Calculated properties

CuCo5 (No. 65)
functional: MACE-MPA-0 (machine-learned potential)
Voigt–Reuss–Hill shear modulus: 92.74 GPa
Young's modulus (Voigt–Reuss–Hill average): 238.5 GPa
VRH Poisson's ratio: 0.286
polycrystalline longitudinal sound velocity: 5.886 km/s
shear sound speed (polycrystalline): 3.223 km/s
Debye temperature derived from elastic moduli: 479.6 K

Y2LiSn (No. 123)
functional: PET-OMAD-S (machine-learned potential)
Voigt–Reuss–Hill shear modulus: 29.76 GPa
Young's modulus (Voigt–Reuss–Hill average): 74.26 GPa
single-crystal elastic constant C11: 93.03 GPa
single-crystal elastic constant C12: 11.74 GPa
single-crystal elastic constant C13: 39.80 GPa
single-crystal elastic constant C33: 73.48 GPa

Ta3Nb2CrC6 (No. 156)
functional: PET-OMat-S (machine-learned potential)
Voigt–Reuss–Hill shear modulus: 166.6 GPa
Young's modulus (Voigt–Reuss–Hill average): 415.6 GPa
single-crystal elastic constant C11: 500.0 GPa
single-crystal elastic constant C12: 162.3 GPa
single-crystal elastic constant C13: 180.7 GPa
single-crystal elastic constant C33: 422.0 GPa

Y2ZrN3 (No. 164)
functional: PET-OMat-S (machine-learned potential)
Voigt–Reuss–Hill shear modulus: 132.5 GPa
Young's modulus (Voigt–Reuss–Hill average): 319.4 GPa
single-crystal elastic constant C11: 352.8 GPa
single-crystal elastic constant C12: 91.34 GPa
single-crystal elastic constant C13: 95.38 GPa
single-crystal elastic constant C33: 356.2 GPa

AgCuPS4 (No. 82)
functional: MACE-MPA-0 (machine-learned potential)
Voigt–Reuss–Hill shear modulus: 9.55 GPa
Young's modulus (Voigt–Reuss–Hill average): 25.85 GPa
single-crystal elastic constant C11: 40.00 GPa
single-crystal elastic constant C12: 20.78 GPa
single-crystal elastic constant C13: 27.17 GPa
single-crystal elastic constant C33: 33.85 GPa

Ru7Pt (No. 42)
functional: MACE-MPA-0 (machine-learned potential)
Voigt–Reuss–Hill shear modulus: 194.0 GPa
Young's modulus (Voigt–Reuss–Hill average): 490.3 GPa
VRH Poisson's ratio: 0.264
polycrystalline longitudinal sound velocity: 6.716 km/s
shear sound speed (polycrystalline): 3.805 km/s
Debye temperature derived from elastic moduli: 522.9 K

InAl2Sb3 (No. 119)
functional: r2SCAN meta-GGA
Voigt–Reuss–Hill shear modulus: 28.72 GPa
Young's modulus (Voigt–Reuss–Hill average): 72.70 GPa
single-crystal elastic constant C11: 95.76 GPa
single-crystal elastic constant C12: 21.51 GPa
single-crystal elastic constant C13: 38.44 GPa

Sc3RhGa2 (P4/mmm)
functional: PET-OMat-S (machine-learned potential)
remark: doubtful: it relaxed to a cell whose proportions differ from the given one's by over 8%
Voigt–Reuss–Hill shear modulus: 35.07 GPa
Young's modulus (Voigt–Reuss–Hill average): 93.19 GPa
single-crystal elastic constant C11: 133.3 GPa
single-crystal elastic constant C12: 63.94 GPa
single-crystal elastic constant C13: 84.53 GPa
single-crystal elastic constant C33: 92.16 GPa

Ir3Si2 (No. 164)
functional: MACE-MPA-0 (machine-learned potential)
Voigt–Reuss–Hill shear modulus: 99.05 GPa
Young's modulus (Voigt–Reuss–Hill average): 263.4 GPa
single-crystal elastic constant C11: 408.4 GPa
single-crystal elastic constant C12: 201.0 GPa
single-crystal elastic constant C13: 206.1 GPa
single-crystal elastic constant C33: 301.6 GPa

Lu4Co2NiZn (No. 166)
functional: SevenNet-l3i5 (machine-learned potential)
Voigt–Reuss–Hill shear modulus: 27.74 GPa
Young's modulus (Voigt–Reuss–Hill average): 75.98 GPa
single-crystal elastic constant C11: 132.3 GPa
single-crystal elastic constant C12: 82.33 GPa
single-crystal elastic constant C13: 80.20 GPa
single-crystal elastic constant C33: 123.6 GPa

NiAuAl2 (No. 160)
functional: EAM (force field)
remark: doubtful: it relaxed to a cell whose proportions differ from the given one's by over 8%
Voigt–Reuss–Hill shear modulus: 32.35 GPa
Young's modulus (Voigt–Reuss–Hill average): 88.37 GPa
single-crystal elastic constant C11: 168.4 GPa
single-crystal elastic constant C12: 95.78 GPa
single-crystal elastic constant C13: 77.90 GPa
single-crystal elastic constant C33: 152.6 GPa

Li2CaPbBr6 (No. 146)
functional: PET-OMAD-S (machine-learned potential)
Voigt–Reuss–Hill shear modulus: 9.17 GPa
Young's modulus (Voigt–Reuss–Hill average): 24.13 GPa
single-crystal elastic constant C11: 35.32 GPa
single-crystal elastic constant C12: 18.51 GPa
single-crystal elastic constant C13: 15.23 GPa
single-crystal elastic constant C33: 29.21 GPa

Zn5CdGeO8 (Immm)
functional: MACE-MPA-0 (machine-learned potential)
Voigt–Reuss–Hill shear modulus: 33.57 GPa
Young's modulus (Voigt–Reuss–Hill average): 93.32 GPa
VRH Poisson's ratio: 0.390
polycrystalline longitudinal sound velocity: 5.443 km/s
shear sound speed (polycrystalline): 2.313 km/s
Debye temperature derived from elastic moduli: 347.0 K

CeSnO4 (R-3m), 1 + 1 superlattice
functional: DFT (PBEsol)
Voigt–Reuss–Hill shear modulus: 63.62 GPa
Young's modulus (Voigt–Reuss–Hill average): 172.0 GPa
VRH Poisson's ratio: 0.352
polycrystalline longitudinal sound velocity: 6.147 km/s
shear sound speed (polycrystalline): 2.939 km/s
Debye temperature derived from elastic moduli: 428.3 K

Sn7S3Se4 (No. 160)
functional: PET-OMAD-S (machine-learned potential)
Voigt–Reuss–Hill shear modulus: 22.95 GPa
Young's modulus (Voigt–Reuss–Hill average): 60.40 GPa
single-crystal elastic constant C11: 84.15 GPa
single-crystal elastic constant C12: 30.18 GPa
single-crystal elastic constant C13: 48.11 GPa
single-crystal elastic constant C33: 70.43 GPa

Al7P4As2Sb (No. 160)
functional: PET-OMat-S (machine-learned potential)
Voigt–Reuss–Hill shear modulus: 39.84 GPa
Young's modulus (Voigt–Reuss–Hill average): 100.6 GPa
single-crystal elastic constant C11: 127.3 GPa
single-crystal elastic constant C12: 43.67 GPa
single-crystal elastic constant C13: 37.11 GPa
single-crystal elastic constant C33: 145.5 GPa

SrY2F8 (No. 123)
functional: DFT (PBEsol)
Voigt–Reuss–Hill shear modulus: 39.71 GPa
Young's modulus (Voigt–Reuss–Hill average): 100.7 GPa
single-crystal elastic constant C11: 157.2 GPa
single-crystal elastic constant C12: 52.28 GPa
single-crystal elastic constant C13: 34.67 GPa

Ge5Si3C2 (R3m)
functional: PET-MAD-S 1.6 (machine-learned potential)
Voigt–Reuss–Hill shear modulus: 57.38 GPa
Young's modulus (Voigt–Reuss–Hill average): 144.2 GPa
single-crystal elastic constant C11: 167.0 GPa
single-crystal elastic constant C12: 49.05 GPa
single-crystal elastic constant C13: 59.18 GPa
single-crystal elastic constant C33: 232.3 GPa

InAl5As3Sb3 (P3m1)
functional: PET-OMAD-S (machine-learned potential)
Voigt–Reuss–Hill shear modulus: 28.91 GPa
Young's modulus (Voigt–Reuss–Hill average): 73.79 GPa
single-crystal elastic constant C11: 98.69 GPa
single-crystal elastic constant C12: 34.88 GPa
single-crystal elastic constant C13: 29.95 GPa
single-crystal elastic constant C33: 107.4 GPa

NbZrCoSi2 (No. 12)
functional: PET-OMat-S (machine-learned potential)
Voigt–Reuss–Hill shear modulus: 99.81 GPa
Young's modulus (Voigt–Reuss–Hill average): 251.0 GPa
VRH Poisson's ratio: 0.258
polycrystalline longitudinal sound velocity: 6.832 km/s
shear sound speed (polycrystalline): 3.905 km/s
Debye temperature derived from elastic moduli: 521.7 K

LuZrGe4 (No. 6)
functional: PET-OMAD-S (machine-learned potential)
Voigt–Reuss–Hill shear modulus: 59.25 GPa
Young's modulus (Voigt–Reuss–Hill average): 147.0 GPa
VRH Poisson's ratio: 0.240
polycrystalline longitudinal sound velocity: 4.568 km/s
shear sound speed (polycrystalline): 2.671 km/s
Debye temperature derived from elastic moduli: 333.1 K

Hf2CuSn (No. 123)
functional: SevenNet-l3i5 (machine-learned potential)
Voigt–Reuss–Hill shear modulus: 36.56 GPa
Young's modulus (Voigt–Reuss–Hill average): 98.86 GPa
single-crystal elastic constant C11: 146.6 GPa
single-crystal elastic constant C12: 80.89 GPa
single-crystal elastic constant C13: 101.4 GPa
single-crystal elastic constant C33: 145.4 GPa

Sc2Zr2Ag (No. 139)
functional: MACE-MPA-0 (machine-learned potential)
Voigt–Reuss–Hill shear modulus: 32.78 GPa
Young's modulus (Voigt–Reuss–Hill average): 85.04 GPa
single-crystal elastic constant C11: 121.7 GPa
single-crystal elastic constant C12: 25.47 GPa
single-crystal elastic constant C13: 59.63 GPa
single-crystal elastic constant C33: 96.98 GPa

Cd6ZnS7 (No. 160)
functional: PET-OMat-S (machine-learned potential)
Voigt–Reuss–Hill shear modulus: 18.54 GPa
Young's modulus (Voigt–Reuss–Hill average): 49.97 GPa
single-crystal elastic constant C11: 83.46 GPa
single-crystal elastic constant C12: 40.84 GPa
single-crystal elastic constant C13: 37.51 GPa
single-crystal elastic constant C33: 93.61 GPa